Formula, Space group, Functional, Result
Y₃Au₄Si₂, C2/m, DFT-r2SCAN, free-carrier plasma energy without interband screening 3.33 eV; smallest eigenvalue of the unscreened plasma frequency tensor 2.69 eV; lowest volume plasmon energy Ep 13.06 eV; Q_LSP (−ε′/ε″) at 633 nm 0.34; solar absorptance αs (opaque) 43 %; VLT (10 nm film) 34 %
YZrPd₂, Amm2, DFT-r2SCAN, free-carrier plasma energy without interband screening 3.79 eV; smallest eigenvalue of the unscreened plasma frequency tensor 3.61 eV; lowest volume plasmon energy Ep 11.90 eV; Q_LSP (−ε′/ε″) at 633 nm 0.06; solar absorptance αs (opaque) 43 %; VLT (10 nm film) 28 %
Mg2Rh2In3, C2/m, DFT-r2SCAN, free-carrier plasma energy without interband screening 4.71 eV; smallest eigenvalue of the unscreened plasma frequency tensor 3.68 eV; lowest volume plasmon energy Ep 13.39 eV; Q_LSP (−ε′/ε″) at 633 nm 0.10; solar absorptance αs (opaque) 40 %; VLT (10 nm film) 28 %
La3Rh4Si2, C2/m, DFT-r2SCAN, free-carrier plasma energy without interband screening 2.94 eV; smallest eigenvalue of the unscreened plasma frequency tensor 1.96 eV; lowest volume plasmon energy Ep 13.51 eV; solar absorptance αs (opaque) 45 %; VLT (10 nm film) 23 %; spectral width of the hyperbolic regime 0.00 eV
Zr4As3, I-43d, DFT-r2SCAN, free-carrier plasma energy without interband screening 3.00 eV; lowest volume plasmon energy Ep 18.63 eV; Q_LSP (−ε′/ε″) at 633 nm 0.17; solar absorptance αs (opaque) 45 %; VLT (10 nm film) 31 %; avg. Im ε_inter for λ from 800 to 2500 nm 36
Sc3RhZn2, Cmmm, DFT-r2SCAN, free-carrier plasma energy without interband screening 4.32 eV; smallest eigenvalue of the unscreened plasma frequency tensor 3.40 eV; lowest volume plasmon energy Ep 13.23 eV; Q_LSP (−ε′/ε″) at 633 nm 0.07; solar absorptance αs (opaque) 44 %; VLT (10 nm film) 34 %
La₄SiSeS₂, P2/m, r²SCAN+rVV10, free-carrier plasma energy without interband screening 3.77 eV; smallest eigenvalue of the unscreened plasma frequency tensor 3.61 eV; lowest volume plasmon energy Ep 11.87 eV; solar absorptance αs (opaque) 60 %; VLT (10 nm film) 57 %; spectral width of the hyperbolic regime 0.00 eV
BiScNbO6, P42nm, DFT-r2SCAN, free-carrier plasma energy without interband screening 1.99 eV; smallest eigenvalue of the unscreened plasma frequency tensor 1.24 eV; lowest volume plasmon energy Ep 1.08 eV; optical transparency window width ΔE above the plasmon 0.52 eV; solar absorptance αs (opaque) 75 %; VLT (10 nm film) 68 %
CaMg₆Zn₂, P4/mmm, DFT-r2SCAN, free-carrier plasma energy without interband screening 6.85 eV; smallest eigenvalue of the unscreened plasma frequency tensor 6.67 eV; lowest volume plasmon energy Ep 11.10 eV; Q_LSP (−ε′/ε″) at 633 nm 1.5; solar absorptance αs (opaque) 16 %; VLT (10 nm film) 23 %
Y4Mg3Al, R-3m, DFT-r2SCAN, free-carrier plasma energy without interband screening 2.83 eV; smallest eigenvalue of the unscreened plasma frequency tensor 2.55 eV; lowest volume plasmon energy Ep 12.05 eV; solar absorptance αs (opaque) 46 %; VLT (10 nm film) 25 %; spectral width of the hyperbolic regime 0.00 eV
Sc4MgHf, P4/mmm, DFT-r2SCAN, free-carrier plasma energy without interband screening 2.22 eV; smallest eigenvalue of the unscreened plasma frequency tensor 0.87 eV; lowest volume plasmon energy Ep 13.38 eV; Q_LSP (−ε′/ε″) at 633 nm 0.29; solar absorptance αs (opaque) 41 %; VLT (10 nm film) 33 %
Y2RhPt3Ga4, P-4m2, DFT-r2SCAN, free-carrier plasma energy without interband screening 4.48 eV; smallest eigenvalue of the unscreened plasma frequency tensor 3.76 eV; lowest volume plasmon energy Ep 14.36 eV; Q_LSP (−ε′/ε″) at 633 nm 0.20; solar absorptance αs (opaque) 39 %; VLT (10 nm film) 31 %
CsCl-type ScPt, -, DFT-r2SCAN, free-carrier plasma energy without interband screening 7.45 eV; lowest volume plasmon energy Ep 2.63 eV; optical transparency window width ΔE above the plasmon 0.00 eV; Q_LSP (−ε′/ε″) at 633 nm 0.98; solar absorptance αs (opaque) 34 %; VLT (10 nm film) 56 %
Cu₃TiTe₂S₂, Cmm2, DFT-r2SCAN, free-carrier plasma energy without interband screening 2.24 eV; smallest eigenvalue of the unscreened plasma frequency tensor 1.09 eV; lowest volume plasmon energy Ep 17.44 eV; solar absorptance αs (opaque) 68 %; VLT (10 nm film) 53 %; spectral width of the hyperbolic regime 0.67 eV
CaY₂ScSe₄, P2/m, DFT-r2SCAN, free-carrier plasma energy without interband screening 4.60 eV; smallest eigenvalue of the unscreened plasma frequency tensor 4.33 eV; lowest volume plasmon energy Ep 2.29 eV; optical transparency window width ΔE above the plasmon 0.91 eV; Q_LSP (−ε′/ε″) at 633 nm 1.4; solar absorptance αs (opaque) 42 %
In₃S₄, Fd3̄m, DFT-r2SCAN, free-carrier plasma energy without interband screening 3.55 eV; lowest volume plasmon energy Ep 1.43 eV; optical transparency window width ΔE above the plasmon 1.24 eV; solar absorptance αs (opaque) 64 %; VLT (10 nm film) 90 %; avg. Im ε_inter for λ from 800 to 2500 nm 1.9
Sr2PdGa3Sn4, P-4m2, DFT-r2SCAN, free-carrier plasma energy without interband screening 4.39 eV; smallest eigenvalue of the unscreened plasma frequency tensor 1.57 eV; lowest volume plasmon energy Ep 12.24 eV; Q_LSP (−ε′/ε″) at 633 nm 0.07; solar absorptance αs (opaque) 37 %; VLT (10 nm film) 21 %
Mn₆Zn₂CN, P4/mmm, DFT-r2SCAN, free-carrier plasma energy without interband screening 3.14 eV; smallest eigenvalue of the unscreened plasma frequency tensor 2.65 eV; lowest volume plasmon energy Ep 15.07 eV; solar absorptance αs (opaque) 51 %; VLT (10 nm film) 26 %; spectral width of the hyperbolic regime 0.00 eV
La₄Ni₃Sn, Pmm2, DFT-r2SCAN, free-carrier plasma energy without interband screening 2.11 eV; smallest eigenvalue of the unscreened plasma frequency tensor 1.68 eV; lowest volume plasmon energy Ep 11.64 eV; solar absorptance αs (opaque) 45 %; VLT (10 nm film) 24 %; spectral width of the hyperbolic regime 0.00 eV
Ni₂ZnIn₂, Immm, DFT-r2SCAN, free-carrier plasma energy without interband screening 6.27 eV; smallest eigenvalue of the unscreened plasma frequency tensor 4.82 eV; lowest volume plasmon energy Ep 13.14 eV; Q_LSP (−ε′/ε″) at 633 nm 0.03; solar absorptance αs (opaque) 39 %; VLT (10 nm film) 29 %
Mg₇Ag₂In, P3m1, DFT-r2SCAN, free-carrier plasma energy without interband screening 5.91 eV; smallest eigenvalue of the unscreened plasma frequency tensor 5.38 eV; lowest volume plasmon energy Ep 10.04 eV; Q_LSP (−ε′/ε″) at 633 nm 0.48; solar absorptance αs (opaque) 25 %; VLT (10 nm film) 15 %
WMoRuRh, Pmmm, DFT-r2SCAN, free-carrier plasma energy without interband screening 7.78 eV; smallest eigenvalue of the unscreened plasma frequency tensor 7.42 eV; lowest volume plasmon energy Ep 10.22 eV; Q_LSP (−ε′/ε″) at 633 nm 0.11; solar absorptance αs (opaque) 32 %; VLT (10 nm film) 12 %
NdRh₃B₂, P6/mmm, DFT-r2SCAN, free-carrier plasma energy without interband screening 4.93 eV; smallest eigenvalue of the unscreened plasma frequency tensor 3.19 eV; lowest volume plasmon energy Ep 12.69 eV; Q_LSP (−ε′/ε″) at 633 nm 0.21; solar absorptance αs (opaque) 41 %; VLT (10 nm film) 30 %
Ca₂Zn₂Ga, Immm, DFT-r2SCAN, free-carrier plasma energy without interband screening 4.51 eV; smallest eigenvalue of the unscreened plasma frequency tensor 3.77 eV; lowest volume plasmon energy Ep 11.20 eV; Q_LSP (−ε′/ε″) at 633 nm 0.64; solar absorptance αs (opaque) 37 %; VLT (10 nm film) 27 %
CaLaNiCu, Amm2, DFT-r2SCAN, free-carrier plasma energy without interband screening 3.61 eV; smallest eigenvalue of the unscreened plasma frequency tensor 2.77 eV; lowest volume plasmon energy Ep 10.75 eV; Q_LSP (−ε′/ε″) at 633 nm 0.24; solar absorptance αs (opaque) 40 %; VLT (10 nm film) 29 %
FeCoRh, I4mm, DFT-r2SCAN, free-carrier plasma energy without interband screening 5.87 eV; lowest volume plasmon energy Ep 8.61 eV; Q_LSP (−ε′/ε″) at 633 nm 0.14; solar absorptance αs (opaque) 37 %; VLT (10 nm film) 19 %; spectral width of the hyperbolic regime 0.00 eV
Ta2Nb2Mn, I4/mmm, DFT-r2SCAN, free-carrier plasma energy without interband screening 6.26 eV; smallest eigenvalue of the unscreened plasma frequency tensor 4.69 eV; lowest volume plasmon energy Ep 21.04 eV; Q_LSP (−ε′/ε″) at 633 nm 0.11; solar absorptance αs (opaque) 35 %; VLT (10 nm film) 16 %
HfCo₆P₄, P6̄m2, DFT-r2SCAN, free-carrier plasma energy without interband screening 2.22 eV; smallest eigenvalue of the unscreened plasma frequency tensor 2.00 eV; lowest volume plasmon energy Ep 22.22 eV; solar absorptance αs (opaque) 49 %; VLT (10 nm film) 22 %; spectral width of the hyperbolic regime 0.00 eV
YPd₃, I4/mmm, DFT-r2SCAN, free-carrier plasma energy without interband screening 3.65 eV; lowest volume plasmon energy Ep 9.62 eV; solar absorptance αs (opaque) 49 %; VLT (10 nm film) 20 %; spectral width of the hyperbolic regime 0.00 eV; avg. Im ε_inter for λ from 800 to 2500 nm 18
ScZr2Pt9, P4/mmm, DFT-r2SCAN, free-carrier plasma energy without interband screening 3.40 eV; smallest eigenvalue of the unscreened plasma frequency tensor 3.32 eV; lowest volume plasmon energy Ep 12.61 eV; solar absorptance αs (opaque) 45 %; VLT (10 nm film) 13 %; spectral width of the hyperbolic regime 0.00 eV
Ca₃CuAg, P2₁/m, DFT-r2SCAN, free-carrier plasma energy without interband screening 3.53 eV; smallest eigenvalue of the unscreened plasma frequency tensor 3.20 eV; lowest volume plasmon energy Ep 9.10 eV; Q_LSP (−ε′/ε″) at 633 nm 1.6; solar absorptance αs (opaque) 28 %; VLT (10 nm film) 51 %
MgAg₃Zn, C2/c, DFT-r2SCAN, free-carrier plasma energy without interband screening 7.95 eV; smallest eigenvalue of the unscreened plasma frequency tensor 7.00 eV; lowest volume plasmon energy Ep 8.06 eV; Q_LSP (−ε′/ε″) at 633 nm 2.3; solar absorptance αs (opaque) 17 %; VLT (10 nm film) 40 %